formula	space group	case	functional	remark	result
1:2 ordered perovskite barium calcium niobate	-	CB electrons	HSE06+SOC	-	thermopower S with 1e+18 carriers/cm³ at 300 K -527 μV K⁻¹; thermopower S with 1e+19 carriers/cm³ at 300 K -337 μV K⁻¹; thermopower S with 1e+20 carriers/cm³ at 300 K -197 μV K⁻¹; thermopower S with 1e+21 carriers/cm³ at 300 K -95 μV K⁻¹
rhombohedral Cd₅S₂Se₂Te	R3m	-	r2SCAN	-	cell volume per atom 29 Å^3/atom
orthorhombic AlCu₅Zr₂	Pbam	-	r2SCAN	-	abs(CQ) for Al 8.20 MHz; highest NQR transition frequency for Al 2.42 MHz
InP (indium(III) phosphide)	-	sulfur dopant on a phosphorus site neighboring a tin dopant on an indium site	HSE06	-	defect magnetic moment μ in the q = +2 state 0 Bohr magnetons; defect magnetic moment μ in the q = 0 state 0 Bohr magnetons
orthorhombic AgCl₃Rb₂	Pnma	-	r2SCAN+rVV10	-	formation energy -1.8 eV per atom
trigonal N₂ScY	P3̄m1	-	r2SCAN	-	density 5.149 g/cc; average nearest-neighbor distance 2.347 angstrom; lattice parameter a 3.330 angstrom; unit cell dimension c 16.31 angstrom; average nearest-neighbor distance at the 6-coordinate Y site 2.401 angstrom
β-nickel monoaluminide	-	-	r2SCAN	-	unscreened free-carrier plasma energy ħω_p 7.30 eV; lowest plasmon energy 18.15 eV; αs (opaque sample) 37 %; daylight transmission at 10 nm thickness 43 %; ⟨ε2^inter⟩ (800–2500 nm) 2.4
orthorhombic CaP₂Sr₂	Cmc2₁	at 300 kelvin	r2SCAN+rVV10	-	lattice thermal conductivity 2.0 W/m-K; isotopically pure lattice thermal conductivity 2.0 W/m-K; lattice contribution to the thermal conductivity with 100 nm grains 1.4 W/m-K; thermal diffusivity α (lattice only) 1.5 mm²/s; constant-volume volumetric heat capacity ρc_v 1.31 MJ/(m³ K); heat-capacity-weighted anharmonic phonon linewidth as a percentage of frequency 2.3
baddeleyite-type hafnium dioxide	-	indium dopant on a hafnium site neighboring a silicon dopant on a hafnium site	HSE06	the host may rearrange around In_Hf–Si_Hf(+1)	association energy (energy released on pairing) for In_Hf⁰ + Si_Hf⁺ → (In_Hf-Si_Hf)⁺ 0.63 eV
Si₁₋ₓGeₓ (x = 0.875)/ZnSe grown on Ge(110)	-	-	HSE06+SOC	-	band offset VBM(Si₀.₁₂₅Ge₀.₈₇₅) − VBM(ZnSe) 1.49 eV; calculated Eg(Si₀.₁₂₅Ge₀.₈₇₅) 0.767 eV; calculated Eg(ZnSe) 2.32 eV
TiNbB2	Amm2	-	r2SCAN	-	formation energy -0.9 eV per atom
tetragonal Br₃Fr₂K₅O₂	I4/mmm	-	r2SCAN+rVV10	-	principal EFG component Vzz at the Fr site -19.1 ×10²¹ V/m²; (Vxx − Vyy)/Vzz at the Fr site 0.00; principal EFG component Vzz at the O site -0.077 ×10²¹ V/m²; (Vxx − Vyy)/Vzz at the O site 0.00; abs(CQ) for O 0.047 MHz; highest NQR transition frequency for O 0.014 MHz
tetragonal Cu₂GaMnSe₄	I4̄	-	r2SCAN	-	high-frequency edge of the phonon DOS 239 1/cm; arithmetic mean of the phonon frequencies 152 1/cm; TD derived from the average phonon frequency 291 K; width of the largest phonon bandgap 22 1/cm; ZPVE 28.2 meV atom⁻¹; cv at 298 K 0.333 J/(g K)
rhombohedral MgCN₂ (magnesium cyanamide)	R3̄m	-	HSE06	-	κ_lat (a axis, 300 K, HSE06 BTE) 19.80 W/m-K; lattice thermal conductivity along the b axis at 300 K from the Boltzmann transport equation with HSE06 19.80 W/m-K; c-axis κl at T = 300 K obtained by solving the BTE at the HSE06 level 25.84 W/m-K; Λ50 at 300 K (phonon BTE, HSE06) 19.3 nm; mean lattice contribution to the thermal conductivity at 300 K with all elements monoisotopic (Boltzmann equation, HSE06) 22.52 W/m-K; 4ph share of the total scattering rate of heat-carrying phonons at 300 K (HSE06 phonon BTE) 27.8 %
cubic Ca₂NbO₆Sc	Fm3̄m	-	r2SCAN	-	mean clamped-ion dielectric constant 4.513; n_avg (long-wavelength limit, mean over directions) 2.124; double refraction (ne − no) 0.000
monoclinic BiO₂ (bismuth tetroxide)	C2/c	-0.8% axial strain in the [100] direction	PET-OMat-S (machine-learned potential)	-	min. optical phonon freq. at Γ (imag. as negative) 50.61 1/cm